With r2SCAN meta-GGA, we obtain for Nb3MoRu2 in Cmmm a mean interband ε2 from 800 to 2500 nm of 48.

With r2SCAN meta-GGA, we obtain for Zn3P2 in Ia-3 a mean electron effective mass of 0.29 m_e.

Calculations on a Sᵢ center in tetragonal PdS with HSE06 hybrid DFT yield a transition level above valence band (+2/+1) of 0.79 eV, a transition level below conduction band (+2/+1) of 0.07 eV, a transition level above valence band (+1/0) of 0.83 eV and a transition level below conduction band (+1/0) of 0.02 eV.

With r2SCAN+rVV10, we obtain for F-43m ZnSe(110) on P2/c GdTaO4(001) a work of separation of 0.568 J/m², a shortest distance across of 1.96 Å and an interface dipole of 0.523 eV.

With r2SCAN meta-GGA, we obtain for Zr2CuSi in I41md a density of 6.36 g/cm³, an energy above competing phases of 50 meV/atom, a cohesive energy of 5.59 eV/atom and a states at Fermi level of 0.91 per eV per atom.

With r2SCAN meta-GGA, we obtain for Be₁₂Pt in I4/mmm a unscreened plasma energy of free electrons of 4.19 eV, a least unscreened plasma energy over polarisations of 3.68 eV, a lowest plasmon of 19.79 eV, a sunlight absorbed by an opaque piece of 49 %, a daylight through a 10 nm film of 30 % and a width of hyperbolic range of 0.00 eV.

Calculations on Pd₂NiBa₈ in C2/m with r2SCAN+rVV10 yield a plasma frequency of 1.41 eV, a rms Fermi velocity of 2.34 ×10⁵ m/s, a resistivity times mean free path of 63.1 ×10⁻¹⁶ Ω m², a lowest plasma frequency of 1.22 eV, a highest plasma frequency of 1.61 eV and a resistivity times mean free path along best axis of 50.8 ×10⁻¹⁶ Ω m².

With r2SCAN meta-GGA, we obtain for Eu2SF2 in P-3m1 a formation energy of -3.42 eV/atom.